Calculations on Pd3S [Cmcm] with r2SCAN+SOC (remark: The undoped crystal's own electrons and holes change the coefficient by 10 μV/K or more up to 10²¹ per cm³ at 300 K, up to 10²¹ at 600 K and up to 10²¹ at 900 K, and the second set's often at heavier doping and lower temperature too. Those values, of which some even have their sign reversed, hang on the overlap, and on giving electrons and holes the same relaxation time. r2SCAN can close a real gap. HSE06 gives these bands no gap) yield an undoped c-axis Seebeck coefficient at 300 K of -7 μV K⁻¹, an undoped c-axis Seebeck coefficient at 600 K of -19 μV K⁻¹ and an undoped c-axis Seebeck coefficient at 900 K of -29 μV K⁻¹. With r2SCAN, we obtain for Sn2In2Mg [No. 127] a PDOS(EF) of indium 5s orbitals per eV per atom of In of 0.15, a PDOS(EF) of indium 5p orbitals per eV per atom of In of 0.33, a PDOS(EF) of tin 5s orbitals per eV per atom of Sn of 0.062 and a PDOS(EF) of tin 5p orbitals per eV per atom of Sn of 0.43. Calculations on BaMnCuAs2 [I-4m2] with r2SCAN yield a minimum copper–arsenic bond distance d_min of 2.49 Å, a minimum manganese–arsenic bond distance d_min of 2.49 Å and a minimum barium–arsenic bond distance d_min of 3.46 Å. With r2SCAN, we obtain for Pu2NiSrN4 [No. 63] a maximum ρλ over the transport axes of 245 ×10⁻¹⁶ Ω m² and a degree of spin polarization of the current of 100 %. Calculations on RbKMgCl4 [I4mm] with r2SCAN+rVV10 yield an average Bader charge of Rb of 0.87 e, an average Bader charge of K of 0.88 e, an average Bader charge of Mg of 1.74 e and an average Bader charge of Cl of -0.87 e. Calculations on PtNiSi4 [No. 18] with optB88-vdW yield an enthalpy of formation of -0.26 eV per atom. Calculations on YCd4O10B3(010) surface [No. 8] (terminated by O over B, from the bulk band edges) with HSE06 yield a surface ionization potential (IP) of 9.32 eV. Calculations on C2H8BrN [No. 12] with LDA yield an average electron effective mass of 0.90 mₑ.